At the GGA-PBEsol level, PdTe2 in P-3m1 (at 1 GPa) shows a resistivity–mean free path product in the basal plane of 11.95 10⁻¹⁶ Ω m² and a ρλ figure of merit for c-axis transport of 13.10 10⁻¹⁶ Ω m².
At the optB86b-vdW level, Nb in Im-3m (-0.75% biaxial strain in the (001) plane) shows a resistivity–mean free path product in the basal plane of 3.807 10⁻¹⁶ Ω m² and a ρλ figure of merit for c-axis transport of 3.841 10⁻¹⁶ Ω m².
At the r²SCAN level, AuCu3-type YIn3 in Pm-3m (+1% biaxial strain in the (001) plane) shows a resistivity–mean free path product in the basal plane of 12.13 10⁻¹⁶ Ω m², a ρλ figure of merit for c-axis transport of 10.37 10⁻¹⁶ Ω m², a strain energy per atom of 1.971 meV per atom and an average in-plane stress (tensile positive) of 1.226 GPa.
According to r²SCAN, Ba2N in R-3m, rhombohedral has a resistivity–mean free path product in the basal plane of 24.36 10⁻¹⁶ Ω m² and a ρλ figure of merit for c-axis transport of 103.9 10⁻¹⁶ Ω m².